We ran DFT (LDA) on MgCd5S6 (space group Cm) (remark: doubtful: it includes the strain energy of another functional's geometry) and found that its energy relative to the composition-weighted average of CdS and MgS in their F-43m forms is 1.009 meV atom⁻¹.